1. ZnInAlO4 (R3m), (11-20) surface, 6.6 Å film: PBEsol conduction band minimum below the vacuum level 4.47 eV
2. stishovite (SiO2) (P42/mnm), (110) surface, 8.9 Å film: r2SCAN conduction band minimum below the vacuum level 3.70 eV [expt.: SiO2 (amorphous): surface electron affinity = 0.9 eV (298 K)]
3. SnBiSbTe4, freestanding sheet, -1.5% biaxial strain in its plane: PBE0@PBE conduction band minimum below the vacuum level 3.80 eV
4. In3Ga3S3Te2Se, freestanding sheet: HSE06 (remark: doubtful) conduction band minimum below the vacuum level 3.23 eV
5. indium telluride (InTe), freestanding sheet, two layers, turned 180°, Te over In: PBEsol+D3 conduction band minimum below the vacuum level 4.06 eV
6. Hg2ZnS2Se (P3m1), (11-20) face, 4.2 Å film: PBE conduction band minimum below the vacuum level 4.19 eV
7. manganese nickel chloride (MnNi2Cl6) (C2/m), freestanding sheet, 1 layer: vdW-DF-cx conduction band minimum below the vacuum level 5.63 eV
8. ordered GeTe0.75Se0.25, freestanding sheet: PW91 conduction band minimum below the vacuum level 3.64 eV
9. ordered PbS0.6Se0.4 (Immm), (010) face, 6.1 Å film: TPSS conduction band minimum below the vacuum level 2.80 eV
10. gallium oxide (Ga2O3), (100) thin film, about 12 Å thick: HSE06@PBE conduction band minimum below the vacuum level 4.42 eV
11. ordered GeSe0.75Te0.25 (Cmc2_1), freestanding sheet, 1 layer: LDA conduction band minimum below the vacuum level 3.71 eV
12. Bi3SbTe6 (Cm), freestanding sheet, 1 layer: PBE+D3(BJ) conduction band minimum below the vacuum level 4.29 eV
13. BaAg2SnS4 (I222), (010) surface, 7.1 Å film: r2SCAN+rVV10 conduction band minimum below the vacuum level 3.94 eV
14. BAlSb2 (R3m), (11-20) face, 4.0 Å film: r2SCAN conduction band minimum below the vacuum level 4.04 eV
15. gallium aluminum oxide (GaAlO3) (R-3), (0001) face, 13.4 Å film: PBE conduction band minimum below the vacuum level 3.02 eV
16. Zn2PBr (R3m), freestanding sheet, 1 layer: BLYP+D3 (remark: doubtful) conduction band minimum below the vacuum level 3.23 eV
17. Ga6Te3SeS2, freestanding sheet: r2SCAN+rVV10 (remark: doubtful) conduction band minimum below the vacuum level 3.73 eV
18. hafnium zirconium selenide (Hf2ZrSe6) (R-3), freestanding sheet, 2 layers: HSE06@PBE conduction band minimum below the vacuum level 4.72 eV
19. FeS2, (001) film, about 8 Å thick, with Se for the outermost S: LDA conduction band minimum below the vacuum level 4.68 eV
20. InSbSe2Te, freestanding sheet, two layers, parallel, Te over a deeper Se: RPBE+D3 (remark: doubtful) conduction band minimum below the vacuum level 5.45 eV
21. Sb2SeTe2 (R3m), freestanding sheet, 3 layers: PBE+D3(BJ) (remark: doubtful) conduction band minimum below the vacuum level 5.11 eV
22. CsNiCl3-type CsCdBr3, (10-10) face, 6.8 Å film: revPBE conduction band minimum below the vacuum level 2.11 eV
23. naquite (FeSi), (001) face, 4.5 Å film: HSEsol (remark: doubtful) conduction band minimum below the vacuum level 4.13 eV
24. cadmium mercury chloride (Cd2HgCl6), freestanding sheet: LDA conduction band minimum below the vacuum level 5.14 eV